First-principles data

## Co5YZr4 (P4/mmm, #123)
r2SCAN results
plasma frequency: 3.83 eV
rms Fermi velocity: 4.65 ×10⁵ m/s
resistivity times mean free path: 16.7 ×10⁻¹⁶ Ω m²
lowest plasma frequency: 3.25 eV
highest plasma frequency: 4.09 eV
resistivity times mean free path along best axis: 14.7 ×10⁻¹⁶ Ω m²

## V6Cr5Ru (Immm)
r²SCAN, with independent particles results
film's extinction coefficient k at 193 nm: 2.56
film's refractive index n at 193 nm: 0.80
thickness for an optical density of 3 at 193 nm: 44 nm

## L12 NbRu3
r2SCAN results
rms displacement along one axis at 0 K (Nb): 0.037 Å
rms displacement along one axis at 0 K (Ru): 0.034 Å

## BaS3Sr2 (Immm, #71)
PBEsol results
electron effective mass: 0.49 m_e

## GePd12Sn3 (P4/mmm, #123)
r2SCAN results
resistivity times mean free path along worst axis: 51.4 ×10⁻¹⁶ Ω m²

## Cl6PtRb2 (Fm-3m, #225), barium dopant on a rubidium site (BaRb), optimal growth conditions for forming the defect
r²SCAN+rVV10 with HSE06 band edges results
remark: further charges may be stable
formation energy with Fermi level at valence band top (charge +1): -1.76 eV
formation energy with Fermi level at valence band top (charge 0): 0.36 eV

## FeRb4S4 (P42/nmc, #137)
r²SCAN+rVV10 results
Curie temperature: 26 K
mean field temperature: 37 K
Curie Weiss temperature: 37 K
magnon bandwidth: 13 meV
spin wave stiffness: 35 meV Å²
exchange stiffness: 0.20 pJ/m

## AgCr3O8 (C2/m)
r²SCAN+U results
elastic constant (C11): 91.8 GPa
elastic constant (C12): 49.7 GPa
elastic constant (C13): 27.6 GPa
elastic constant (C22): 179 GPa
elastic constant (C23): 47.8 GPa
elastic constant (C33): 60.7 GPa

## rutile O2Sn (P42/mnm, #136), +1.5% biaxial strain in (100), no Poisson relaxation
r2SCAN results
energy relative to the unstrained cell: 7.512 meV/atom
mean in-plane stress, positive in tension: 6.966 GPa

## Cu2InMg (P63/mmc, #194)
r2SCAN results
bulk modulus: 88 GPa

## Al4O12Sb2Sr (I4/m, #87)
r2SCAN results
electrons per atom (filled shells, O 2p): 5.1
band centre from the valence band top (filled shells, O 2p): -2.58 eV

## wurtzite GaN (P63mc), As on N's site next to As on N's site
HSE06 results
remark: shallow levels aren't counted
highest stable charge: 2 e
lowest stable charge: 0 e

## Mg2MnNb2O8 (C2/c), (010) surface
r²SCAN+U results
surface ionization energy: 5.84 eV

## Nb4O10Rb (P21/c, #14)
r2SCAN results
remark: the magnetic order is undecided
largest atomic moment: 0.11 μB
magnetisation: 0.04 T
size of the spin polarisation at Fermi level: 38 %
lead of parallel spins over the best other order: 3 meV per magnetic atom

## η-Ni3Ti (P63/mmc, #194)
r2SCAN results
superconducting temperature at other mu star (0.10): 0.00 K
superconducting temperature at other mu star (0.16): 0.00 K

## 1T-CrSe2
r²SCAN+rVV10 results
magnetisation: 0.44 T
spin polarisation at Fermi level: 53 %

## Pb on a Ge(001) substrate
r2SCAN results
interface energy: 0.71 J/m²

## Al2PSb (R3m, #160), lattice parameters set to Ga2PSb values
HSE06 results
calculated smallest direct gap: 1.146 eV

## SbSiTe2Y4 (P2/m, #10)
PBEsol results
density of states within about 0.4 eV of the Fermi level: 0.287 states/eV per atom
shear modulus (Hill average): 39.77 GPa
Young's modulus (Hill average): 99.43 GPa
Poisson's ratio (Hill average): 0.250

## BaP2Zn2 (P-3m1, #164)
PBEsol results
electron effective mass: 0.34 m_e

## B5Ba3Be2HO13 (Cm, #8)
r2SCAN results
energy above hull: 36 meV/atom
cohesive energy: 6.30 eV/atom
density: 3.92 g/cm³

## As4CdIn4Se (R3m, #160), (11-20) facet, t_film = 8.6 Å
HSE06 results
calculated band gap: 1.49 eV

## Ag4CaP2 (R-3m, #166)
r²SCAN+SOC results
calculated band gap: 0.00 eV

## YScSi2O7 (C2)
r2SCAN results
remark: without LO-TO splitting
highest zone-center phonon: 1065 cm-1